tetragonal BaAu2Ge2 [#129] | r2SCAN (remark: metallic, and in good metals electrons carry most of the heat) | ratio of bulk to shear moduli (K/G): 2.40 | longitudinal acoustic velocity: 3.42 km/s | shear wave velocity: 1.77 km/s | average acoustic velocity: 1.98 km/s | ΘD: 208 K | κL,min: 0.48 W/mK
tetragonal WFe2Pt3 [#123] | r2SCAN (remark: metallic, and in good metals electrons carry most of the heat) | ratio of bulk to shear moduli (K/G): 1.99 | longitudinal acoustic velocity: 4.87 km/s | shear wave velocity: 2.67 km/s | average acoustic velocity: 2.98 km/s | ΘD: 365 K | κL,min: 0.96 W/mK
hexagonal ScZrGa [#194] | r2SCAN (remark: metallic, and in good metals electrons carry most of the heat) | ratio of bulk to shear moduli (K/G): 1.89 | longitudinal acoustic velocity: 5.24 km/s | shear wave velocity: 2.92 km/s | average acoustic velocity: 3.25 km/s | ΘD: 356 K | κL,min: 0.83 W/mK
orthorhombic PdPtZn [#65] | r2SCAN (remark: metallic, and in good metals electrons carry most of the heat) | ratio of bulk to shear moduli (K/G): 3.43 | longitudinal acoustic velocity: 4.36 km/s | shear wave velocity: 2.00 km/s | average acoustic velocity: 2.25 km/s | ΘD: 276 K | κL,min: 0.79 W/mK
monoclinic Sc2MgHfAs4 [#10] | r2SCAN (remark: metallic, and in good metals electrons carry most of the heat) | ratio of bulk to shear moduli (K/G): 1.57 | longitudinal acoustic velocity: 5.31 km/s | shear wave velocity: 3.12 km/s | average acoustic velocity: 3.46 km/s | ΘD: 376 K | κL,min: 0.86 W/mK
tetragonal Sc3Co2Ni [#123] | r2SCAN (remark: metallic, and in good metals electrons carry most of the heat) | ratio of bulk to shear moduli (K/G): 1.69 | longitudinal acoustic velocity: 5.85 km/s | shear wave velocity: 3.37 km/s | average acoustic velocity: 3.74 km/s | ΘD: 446 K | κL,min: 1.1 W/mK
rhombohedral CoNi3 [#166] | r2SCAN (remark: metallic, and in good metals electrons carry most of the heat) | ratio of bulk to shear moduli (K/G): 2.06 | longitudinal acoustic velocity: 6.30 km/s | shear wave velocity: 3.42 km/s | average acoustic velocity: 3.82 km/s | ΘD: 518 K | κL,min: 1.5 W/mK
tetragonal KAg2PS4 [#121] | r2SCAN | ratio of bulk to shear moduli (K/G): 2.82 | longitudinal acoustic velocity: 4.04 km/s | shear wave velocity: 1.98 km/s | average acoustic velocity: 2.22 km/s | ΘD: 234 K | κL,min: 0.56 W/mK
monoclinic Ti10C9 [#15] | r2SCAN (remark: metallic, and in good metals electrons carry most of the heat) | ratio of bulk to shear moduli (K/G): 1.28 | longitudinal acoustic velocity: 9.99 km/s | shear wave velocity: 6.18 km/s | average acoustic velocity: 6.81 km/s | ΘD: 920 K | κL,min: 2.6 W/mK
tetragonal LaTiIr [#129] | r2SCAN (remark: metallic, and in good metals electrons carry most of the heat) | ratio of bulk to shear moduli (K/G): 5.82 | longitudinal acoustic velocity: 3.66 km/s | shear wave velocity: 1.37 km/s | average acoustic velocity: 1.55 km/s | ΘD: 164 K | κL,min: 0.45 W/mK
orthorhombic KLa2CuS4 [#63] | r2SCAN+rVV10 | ratio of bulk to shear moduli (K/G): 1.94 | longitudinal acoustic velocity: 4.55 km/s | shear wave velocity: 2.51 km/s | average acoustic velocity: 2.80 km/s | ΘD: 283 K | κL,min: 0.61 W/mK
trigonal RuIrPd [#156] | r2SCAN (remark: metallic, and in good metals electrons carry most of the heat) | ratio of bulk to shear moduli (K/G): 2.22 | longitudinal acoustic velocity: 5.40 km/s | shear wave velocity: 2.86 km/s | average acoustic velocity: 3.20 km/s | ΘD: 393 K | κL,min: 1.1 W/mK
monoclinic NiRh2Ir8 [#12] | r2SCAN (remark: metallic, and in good metals electrons carry most of the heat) | ratio of bulk to shear moduli (K/G): 1.72 | longitudinal acoustic velocity: 5.55 km/s | shear wave velocity: 3.17 km/s | average acoustic velocity: 3.53 km/s | ΘD: 438 K | κL,min: 1.1 W/mK
clinopyroxene CaCoSi2O6 | r2SCAN+U | ratio of bulk to shear moduli (K/G): 1.85 | longitudinal acoustic velocity: 7.38 km/s | shear wave velocity: 4.13 km/s | average acoustic velocity: 4.60 km/s | ΘD: 613 K | κL,min: 1.7 W/mK
monoclinic ZrNb3Mn8 [#8] | r2SCAN (remark: metallic, and in good metals electrons carry most of the heat) | ratio of bulk to shear moduli (K/G): 1.10 | longitudinal acoustic velocity: 5.43 km/s | shear wave velocity: 3.48 km/s | average acoustic velocity: 3.82 km/s | ΘD: 460 K | κL,min: 1.1 W/mK
KNp(SO4)2 [P-1] | r2SCAN | ratio of bulk to shear moduli (K/G): 1.97 | longitudinal acoustic velocity: 4.27 km/s | shear wave velocity: 2.35 km/s | average acoustic velocity: 2.62 km/s | ΘD: 329 K | κL,min: 0.89 W/mK
orthorhombic Y3InO [#40] | r2SCAN+rVV10 (remark: metallic, and in good metals electrons carry most of the heat) | ratio of bulk to shear moduli (K/G): 1.66 | longitudinal acoustic velocity: 4.52 km/s | shear wave velocity: 2.61 km/s | average acoustic velocity: 2.90 km/s | ΘD: 294 K | κL,min: 0.63 W/mK
Ti2TaNb8 [C2/m] | r2SCAN (remark: metallic, and in good metals electrons carry most of the heat) | ratio of bulk to shear moduli (K/G): 7.00 | longitudinal acoustic velocity: 4.72 km/s | shear wave velocity: 1.63 km/s | average acoustic velocity: 1.86 km/s | ΘD: 212 K | κL,min: 0.65 W/mK
tetragonal Tl5Se2I [#140] | r2SCAN+rVV10 | ratio of bulk to shear moduli (K/G): 2.10 | longitudinal acoustic velocity: 2.17 km/s | shear wave velocity: 1.17 km/s | average acoustic velocity: 1.31 km/s | ΘD: 123 K | κL,min: 0.25 W/mK
orthorhombic MnTi2NbO8 [#65] | r2SCAN+U | ratio of bulk to shear moduli (K/G): 2.22 | longitudinal acoustic velocity: 8.36 km/s | shear wave velocity: 4.43 km/s | average acoustic velocity: 4.95 km/s | ΘD: 666 K | κL,min: 2.0 W/mK
C20H24CoN14O4 [P-1] | r2SCAN+rVV10 | ratio of bulk to shear moduli (K/G): 2.87 | longitudinal acoustic velocity: 4.00 km/s | shear wave velocity: 1.95 km/s | average acoustic velocity: 2.19 km/s | ΘD: 310 K | κL,min: 0.99 W/mK
tetragonal Sc2Ga2Al [#127] | r2SCAN (remark: metallic, and in good metals electrons carry most of the heat) | ratio of bulk to shear moduli (K/G): 1.41 | longitudinal acoustic velocity: 6.20 km/s | shear wave velocity: 3.74 km/s | average acoustic velocity: 4.14 km/s | ΘD: 465 K | κL,min: 1.1 W/mK
cubic Ca2ZnAl [#225] | r2SCAN (remark: metallic, and in good metals electrons carry most of the heat) | ratio of bulk to shear moduli (K/G): 1.61 | longitudinal acoustic velocity: 4.96 km/s | shear wave velocity: 2.89 km/s | average acoustic velocity: 3.21 km/s | ΘD: 326 K | κL,min: 0.69 W/mK
orthorhombic TbRhGe2 [#71] | r2SCAN (remark: metallic, and in good metals electrons carry most of the heat) | ratio of bulk to shear moduli (K/G): 2.23 | longitudinal acoustic velocity: 4.68 km/s | shear wave velocity: 2.48 km/s | average acoustic velocity: 2.77 km/s | ΘD: 310 K | κL,min: 0.76 W/mK